Simulation summary

At the r2SCAN level, Cd1 Hg1 Te2 (#8) shows a unit cell volume of 849.1 Å³ and a number of formula units Z of 6.
At the r2SCAN level, Al1 As3 Ga4 P2 (#8) shows a unit-cell volume of 434.9 Å³, a number of formula units Z of 2 and a volume per atom of 21.74 Å³.
At the r²SCAN+rVV10 level, Mn11As4Te5 (Cmme) shows a volume of the unit cell (80 atoms) of 1922 Å³.
According to PET-OMat-S (machine-learned potential), As2 In5 N3 (#5) has a unit cell volume (20 atoms) of 409.8 Å³ and a volume per atom of 20.49 Å³.
At the PBE level, Sc2Zr3Os4Cl2 (P-4m2) shows a volume of the conventional unit cell (Z = 1) of 223.7 Å³.
According to r2SCAN, Ir1 Pt2 V3 (#74) has a unit cell volume of 336.0 Å³, a number of formula units Z of 4 and a volume per atom of 14.00 Å³.
At the PET-OMat-S+D3(BJ) (machine-learned potential) level, ZnAl2Se4 (P-42m) shows a unit cell volume (7 atoms) of 163.9 Å³.
At the PBEsol level, alpha-Sn2P2O7 (P21/c) shows a volume of the unit cell of 332.6 Å³ and a number of atoms in the cell of 22.